Calculations on MgSnO3 (Pm-3m) with PBEsol yield a unit-cell volume of 63.09 Å³, a number of formula units Z of 1 and a volume per atom of 12.62 Å³.
With PBEsol, we obtain for rhombohedral W$_{2}$TiTa$_{2}$C$_{5}$ (R3m, no. 160) a unit-cell volume (hexagonal axes) of 314.0 Å³ and a number of formula units Z of 3.
Calculations on orthorhombic Ca$_{6}$FeN$_{5}$ (Pnma, no. 62) with r2SCAN yield a unit-cell volume of 814.1 Å³ and a number of atoms in the cell of 48.
Calculations on orthorhombic LiNaAl$_{2}$Se$_{4}$ (Pmm2, no. 25) with PBEsol yield a unit-cell volume of 196.8 Å³, a number of atoms in the cell of 8 and a volume per atom of 24.60 Å³.
With MACE-MPA-0 (machine-learned potential), we obtain for tetragonal HfSnSi$_{2}$O$_{8}$ (I$\bar{4}$m2, no. 119) a unit-cell volume (24 atoms) of 263.7 Å³.
Calculations on orthorhombic NaO$_{3}$ (sodium ozonide) (Imm2, no. 44) with r²SCAN+rVV10 yield a unit-cell volume (Z = 2) of 101.4 Å³.
Calculations on CaMg6Y (P-6m2) with PBEsol yield a unit-cell volume (8 atoms) of 202.4 Å³.
Calculations on rhombohedral Hf$_{4}$ZrN$_{5}$ (R$\bar{3}$m, no. 166) with PBEsol yield a unit-cell volume (hexagonal axes) of 342.5 Å³ and a number of formula units Z of 3.
Calculations on tetragonal LaMgCoAl$_{2}$ (P4/mmm, no. 123) with r2SCAN yield a unit-cell volume (Z = 1) of 100.2 Å³.
Calculations on rhombohedral Na$_{2}$Cu$_{2}$S$_{2}$Br (R$\bar{3}$m, no. 166) with r²SCAN+rVV10 yield a unit-cell volume (hexagonal axes, Z = 3) of 395.4 Å³.
With r²SCAN+rVV10, we obtain for monoclinic Ca$_{2}$Tl$_{2}$S$_{2}$BrCl (Pm, no. 6) a unit-cell volume of 226.9 Å³ and a number of formula units Z of 1.
With r2SCAN, we obtain for tetragonal Rb$_{3}$NbO$_{8}$ (I$\bar{4}$2m, no. 121) a unit-cell volume of 401.5 Å³ and a number of atoms in the cell of 24.
With MACE-MPA-0 (machine-learned potential), we obtain for orthorhombic Ni$_{2}$MnFe (Pmm2, no. 25) a unit-cell volume of 139.4 Å³, a number of formula units Z of 3 and a volume per atom of 11.62 Å³.
With SevenNet-0 (machine-learned potential), we obtain for Ca2H3Br (P-3m1) a unit-cell volume (Z = 1) of 90.59 Å³ and a volume per atom of 15.10 Å³.
Calculations on monoclinic Rh$_{2}$CuAl$_{8}$ (C2/m, no. 12) with r2SCAN yield a unit-cell volume (Z = 2) of 328.6 Å³ and a volume per atom of 14.94 Å³.
Calculations on Ca3SiO (Imma) with optPBE-vdW yield a unit-cell volume of 421.3 Å³ and a number of formula units Z of 4.
Calculations on hexagonal MgS$_{2}$ (P6$_{3}$/mmc, no. 194) with r2SCAN yield a unit-cell volume (6 atoms) of 122.3 Å³ and a volume per atom of 20.38 Å³.
With r²SCAN+U, we obtain for KMn(SO4)2 (C2/m) a unit-cell volume of 335.5 Å³, a number of formula units Z of 2 and a volume per atom of 13.98 Å³.
With r2SCAN, we obtain for tetragonal Zr$_{2}$MnGe$_{2}$ (P4/mbm, no. 127) a unit-cell volume (Z = 2) of 180.1 Å³ and a volume per atom of 18.01 Å³.
With r2SCAN, we obtain for tetragonal La$_{12}$Ni$_{2}$Pb$_{3}$ (I4/mmm, no. 139) a unit-cell volume of 1092 Å³ and a number of formula units Z of 2.
Calculations on tetragonal Hf$_{3}$Cu$_{2}$Sn (P4/nmm, no. 129) with r2SCAN yield a unit-cell volume (Z = 2) of 231.1 Å³ and a volume per atom of 19.26 Å³.
Calculations on NaLi2PBr6 (R-3) with PBEsol+D3(BJ) yield a unit-cell volume (hexagonal axes) of 717.3 Å³ and a number of atoms in the cell of 30.
With r²SCAN+rVV10, we obtain for trigonal PtSnTe$_{3}$S (P3m1, no. 156) a unit-cell volume (Z = 1) of 158.0 Å³ and a volume per atom of 26.33 Å³.
With PET-OMat-S (machine-learned potential), we obtain for Mg5Pb3S4Se2Te2 (I4mm) a unit-cell volume of 794.2 Å³ and a number of atoms in the cell of 32.
Calculations on Na2PbGeS4 (C2/m) with PBEsol yield a unit-cell volume (16 atoms) of 345.1 Å³.
With r²SCAN+rVV10, we obtain for trigonal Sr$_{2}$H$_{3}$I (P$\bar{3}$m1, no. 164) a unit-cell volume (6 atoms) of 116.9 Å³.
Calculations on monoclinic SrPdGa$_{2}$Si (C2, no. 5) with HISS yield a unit-cell volume of 192.5 Å³ and a number of atoms in the cell of 10.
Calculations on monoclinic BaAg$_{2}$HfF$_{8}$ (P2/m, no. 10) with r2SCAN yield a unit-cell volume (Z = 1) of 194.5 Å³ and a volume per atom of 16.21 Å³.
With r²SCAN+rVV10, we obtain for Ni2CoAl4 (R-3m) a unit-cell volume (hexagonal axes, 21 atoms) of 300.8 Å³.
With r2SCAN, we obtain for CaLuCo2C2 (P-4m2) a unit-cell volume (6 atoms) of 91.14 Å³ and a volume per atom of 15.19 Å³.
With r²SCAN+rVV10, we obtain for Sc2AsCl2 (P-3m1) a unit-cell volume (Z = 1) of 110.3 Å³ and a volume per atom of 22.06 Å³.
With r2SCAN, we obtain for orthorhombic CaPt$_{2}$Sn (Cmcm, no. 63) a unit-cell volume of 325.6 Å³, a number of formula units Z of 4 and a volume per atom of 20.35 Å³.